First-principles data

DFT (LDA) gives Janus SnSSe (P3m1) a volume of the conventional unit cell of 69.04 Å³ and a number of formula units Z of 1. PET-OMat-S+D3(BJ) (machine-learned potential) gives spinel Zr3N4 a volume of the conventional unit cell of 753.5 Å³ and a number of atoms in the cell of 56. DFT-r2SCAN gives La2NiGa6 (Fm-3m) a volume of the conventional unit cell of 707.0 Å³ and a number of atoms in the cell of 36. r2SCAN+rVV10 gives PtIBr (P-1) a volume of the conventional unit cell (Z = 2) of 173.5 Å³. B3LYP gives Bi2Mo3O12 (P21/c) a volume of the conventional unit cell (68 atoms) of 1034 Å³. DFT-r2SCAN predicts that Hf6NiGa2 (P-62m) has a volume of the conventional unit cell (9 atoms) of 172.5 Å³. DFT-PBEsol gives Eu3TiPt4 (P4/mmm) a volume of the conventional unit cell of 160.2 Å³, a number of formula units Z of 1 and a volume per atom of 20.02 Å³. DFT-r2SCAN predicts that Ir2As2TeSe (P21) has a volume of the conventional unit cell of 226.5 Å³ and a number of atoms in the cell of 12. DFT-r2SCAN predicts that FeCoNi2 (Pm) has a volume of the conventional unit cell (12 atoms) of 131.4 Å³. r2SCAN+U+rVV10 predicts that CdMnBr4 (P2/m) has a volume of the conventional unit cell (Z = 1) of 167.0 Å³. DFT-PBEsol gives MgS (Pmmn) a volume of the conventional unit cell of 291.7 Å³ and a number of atoms in the cell of 12. MACE-MPA-0 (machine-learned potential) gives Bi3GaO (Pm-3m) a volume of the conventional unit cell of 128.6 Å³, a number of atoms in the cell of 5 and a volume per atom of 25.73 Å³.